Computed values

## CuZrF6·4H2O in P2_1/c, monoclinic
r2SCAN+rVV10 results
phonon entropy at 50 K: 38 J/(mol K)
phonon entropy at 100 K: 110 J/(mol K)
phonon entropy at 200 K: 246 J/(mol K)
phonon entropy at 298 K: 354 J/(mol K)
phonon entropy at 600 K: 594 J/(mol K)
phonon entropy at 1000 K: 798 J/(mol K)

## Sr2Sn(OH)8 in P2_1/c, monoclinic
DFT-r2SCAN results
phonon entropy at 50 K: 21 J/(mol K)
phonon entropy at 100 K: 78 J/(mol K)
phonon entropy at 200 K: 196 J/(mol K)
phonon entropy at 298 K: 294 J/(mol K)
phonon entropy at 600 K: 521 J/(mol K)
phonon entropy at 1000 K: 714 J/(mol K)

## LaIrF7 in P2_1/c, monoclinic
DFT-r2SCAN results
phonon entropy at 50 K: 26.1 J/(mol K)
phonon entropy at 100 K: 79.2 J/(mol K)
phonon entropy at 200 K: 173.7 J/(mol K)
phonon entropy at 298 K: 243.9 J/(mol K)
phonon entropy at 600 K: 386.1 J/(mol K)
phonon entropy at 1000 K: 497.7 J/(mol K)

## In3ZrF7 in P1, triclinic
r2SCAN+rVV10 results
phonon entropy at 50 K: 75 J/(mol K)
phonon entropy at 100 K: 170 J/(mol K)
phonon entropy at 200 K: 309 J/(mol K)
phonon entropy at 298 K: 404 J/(mol K)
phonon entropy at 600 K: 585 J/(mol K)
phonon entropy at 1000 K: 724 J/(mol K)

## C15 NbCr2 in Fd-3m
DFT-r2SCAN results
phonon entropy at 50 K: 3.9 J/(mol K)
phonon entropy at 100 K: 19.8 J/(mol K)
phonon entropy at 200 K: 54.6 J/(mol K)
phonon entropy at 298 K: 80.4 J/(mol K)
phonon entropy at 600 K: 130.2 J/(mol K)
phonon entropy at 1000 K: 168.0 J/(mol K)
experimental value: standard entropy = 19.97 cal/(mol K) (298 K)

## K2P2O5F2 in C2/c, monoclinic
DFT-r2SCAN results
phonon entropy at 50 K: 34 J/(mol K)
phonon entropy at 100 K: 94 J/(mol K)
phonon entropy at 200 K: 187 J/(mol K)
phonon entropy at 298 K: 258 J/(mol K)
phonon entropy at 600 K: 411 J/(mol K)
phonon entropy at 1000 K: 540 J/(mol K)

## SrGeS2 in Pmc21
DFT-r2SCAN results
phonon entropy at 50 K: 14.8 J/(mol K)
phonon entropy at 100 K: 47.2 J/(mol K)
phonon entropy at 200 K: 100.0 J/(mol K)
phonon entropy at 298 K: 136.0 J/(mol K)
phonon entropy at 600 K: 203.2 J/(mol K)
phonon entropy at 1000 K: 253.6 J/(mol K)

## Sr2CaF6 in Immm, orthorhombic
DFT-r2SCAN results
phonon entropy at 50 K: 12.6 J/(mol K)
phonon entropy at 100 K: 56.7 J/(mol K)
phonon entropy at 200 K: 156.6 J/(mol K)
phonon entropy at 298 K: 232.2 J/(mol K)
phonon entropy at 600 K: 380.7 J/(mol K)
phonon entropy at 1000 K: 493.2 J/(mol K)

## gadolinium aluminum garnet (Gd3Al5O12)
DFT-r2SCAN results
phonon entropy at 50 K: 14 J/(mol K)
phonon entropy at 100 K: 60 J/(mol K)
phonon entropy at 200 K: 186 J/(mol K)
phonon entropy at 298 K: 308 J/(mol K)
phonon entropy at 600 K: 594 J/(mol K)
phonon entropy at 1000 K: 834 J/(mol K)

## CsLiBr2 in P4/nmm, tetragonal
r2SCAN+rVV10 results
phonon entropy at 50 K: 41.2 J/(mol K)
phonon entropy at 100 K: 87.2 J/(mol K)
phonon entropy at 200 K: 146.0 J/(mol K)
phonon entropy at 298 K: 183.6 J/(mol K)
phonon entropy at 600 K: 251.6 J/(mol K)
phonon entropy at 1000 K: 302.4 J/(mol K)

## BaMgSn in Pnma, orthorhombic
DFT-r2SCAN results
phonon entropy at 50 K: 21.3 J/(mol K)
phonon entropy at 100 K: 54.0 J/(mol K)
phonon entropy at 200 K: 99.0 J/(mol K)
phonon entropy at 298 K: 127.5 J/(mol K)
phonon entropy at 600 K: 178.8 J/(mol K)
phonon entropy at 1000 K: 216.9 J/(mol K)

## CuMgVO4 in Cmcm, orthorhombic
DFT-r2SCAN results
phonon entropy at 50 K: 12.6 J/(mol K)
phonon entropy at 100 K: 39.2 J/(mol K)
phonon entropy at 200 K: 95.9 J/(mol K)
phonon entropy at 298 K: 144.2 J/(mol K)
phonon entropy at 600 K: 247.8 J/(mol K)
phonon entropy at 1000 K: 332.5 J/(mol K)